1. CdGa4Sb4Se [R3m]: r2SCAN+rVV10 shifted to the HSE06 gap ordinary-ray index of refraction at a wavelength of 589 nm 4.49, refractive index along the c axis at 589 nm 4.28
2. CsKH2S2 [Pm], +2% biaxial strain in the (100) plane, other dimensions held: G0W0+BSE lowest direct exciton binding energy 0.813 eV, optical gap (lowest bright exciton) 4.891 eV, refractive index at 589 nm including excitonic effects 1.726
3. Mg2CdO3 [P-3m1], interstitial Mg: r2SCAN with HSE06 band edges (remark: further charges may be stable) unpaired electron number in the q = +2 state 0.00, unpaired electron number in the q = +1 state 1, unpaired electron number in the q = 0 state 0.00
4. Cu2InBS4 [I-4], (112) surface: r2SCAN meta-GGA (remark: may be polar) surface energy 0.59 J/m^2
5. SrNd2B15H2 [I4/mmm]: r2SCAN meta-GGA minimum plasma frequency over polarization directions 0.46 eV, intermediate-to-maximum principal plasma frequency ratio 1, flat-surface solar absorptance 49 %, visible light transmittance of a film 10 nm thick 85 %, −Re(ε)/Im(ε) at a wavelength of 633 nm 0.00, reflectance R at λ = 633 nm 5 %
6. C16H10N4O8Zn2 (10-1) surface [P21/c], 2 O (out of H2O4) termination above half a plane of C, H2O2 (out of H2O4) and CN, from the bulk band edges: r2SCAN+rVV10 surface IP 6.36 eV
7. La2Ir4SbAs3 [P-4m2]: r2SCAN meta-GGA Sb quadrupolar coupling constant CQ (absolute value) 181 MHz, highest Sb NQR frequency 54.4 MHz
8. Rb3TlCu2F9 [P-3m1]: r2SCAN meta-GGA E_f -2.34 eV/atom
9. K2Y(CO3)(PO4) [P21/m]: r2SCAN shifted to the HSE06 gap lowest photon energy with direct absorption coefficient α_dir ≥ 1 μm⁻¹ 7.01 eV, calculated absorption edge offset above Eg 0.74 eV, lowest photon energy with direct absorption coefficient α_dir ≥ 10 μm⁻¹ 7.88 eV, α_dir(589 nm) 0.00 per μm, ideal PCE at 0.5 μm absorber thickness (direct transitions only) 0.0 %
10. NaAcS2 [R-3m], elements: metals: r2SCAN meta-GGA formation energy of the most stable exchange antisite pair 0.60 eV
11. ordered SnSe0.5S1.5 [Pm]: r2SCAN+rVV10 shear modulus 21.7 GPa, elastic modulus 53.9 GPa, Poisson's ratio 0.24, density 4.77 g/cm3, K 24.5 GPa, universal anisotropy factor AU 5.0
12. AgIn5Se4S4 [P-42m]: r2SCAN+rVV10 Ag 4d PDOS per atom integrated over occupied states 9.8, normalized first moment of the occupied Ag 4d projected density of states about the VBM -3.04 eV, In 5s PDOS per atom integrated over occupied states 1.0, normalized first moment of the occupied In 5s projected density of states about the VBM -6.68 eV, In 5p PDOS per atom integrated over occupied states 1.5, Se 4p PDOS per atom integrated over occupied states 4.6
13. La3CuO2S3 [Pnma], (101) surface, ending in S over La and S, from the bulk band edges: r2SCAN meta-GGA surface electron affinity χ 3.25 eV
14. a-LaAlO3, Ge dopant on a La site, site average: HSE06 hybrid DFT (remark: this method failed its lab check; a learned potential made the glass) (0/+1) defect level above the top of the valence band 3.76 eV, (0/+1) defect level below the bottom of the conduction band 1.51 eV, (−1/0) defect level above the top of the valence band 2.45 eV, (−1/0) defect level below the bottom of the conduction band 2.81 eV, (−1/+1) defect level above the top of the valence band 3.11 eV, (−1/+1) defect level below the bottom of the conduction band 2.16 eV
15. Pd3Ga2 [I4/mmm]: PET-OMat-S (machine-learned potential) E_f -0.57 eV/atom
16. AlSbO4 [I41md]: r2SCAN meta-GGA highest phonon frequency ω_max 834 cm^-1, frequency of the uppermost LO branch as q → 0 831 cm^-1, mean vibrational frequency 452 cm^-1, Debye temperature from the mean phonon frequency 867 K, largest phonon band gap 23 cm^-1, phonon zero-point energy EZP 84.1 meV/atom
17. PtAgSn2 [P-3m1]: r2SCAN meta-GGA bandwidth of hyperbolic dispersion 0.00 eV, average interband ε₂ between 800 and 2500 nm 39
18. aubertite (CuAl(SO4)2Cl·14H2O): r2SCAN+U+rVV10 electric field gradient Vzz at Cl -4.52 ×10²¹ V/m², asymmetry parameter η of the Cl EFG tensor 0.79, Cl quadrupolar coupling constant CQ (absolute value) 8.93 MHz, highest Cl NQR frequency 4.91 MHz
19. Ra2LuPuO6 [Fm-3m]: r2SCAN meta-GGA E_f -3.31 eV/atom
20. YIn3S6 [P21/m], S monovacancy, Wyckoff 2e, fractional coordinates (0.1, 0.25, 0.45), defect formation energy minimized over allowed chemical potentials: r2SCAN with HSE06 band edges (remark: further charges may be stable) formation energy (charge +2, Fermi level at VBM) -1.57 eV, formation energy (charge 0, Fermi level at VBM) 0.90 eV
21. La3Ir2Cu4 [C2/m]: r2SCAN meta-GGA interband imaginary permittivity ε″ at 0.5 eV 69, interband imaginary permittivity ε″ at 0.75 eV 42, interband imaginary permittivity ε″ at 1 eV 28, interband imaginary permittivity ε″ at 1.25 eV 20, interband imaginary permittivity ε″ at 1.5 eV 20, interband imaginary permittivity ε″ at 2 eV 24
22. YZr2N3 [I4/mmm]: r2SCAN+rVV10 bulk modulus 231 GPa
23. AlPS4 [P-42c], S antisite on the Al site: r2SCAN+rVV10 with HSE06 band edges photoluminescence linewidth at 300 K for recombination of a conduction-band electron with the defect in charge state 0 0.34 eV
24. CaYCdAg [F-43m]: DFT (PBEsol) Debye characteristic temperature from elastic data 234.0 K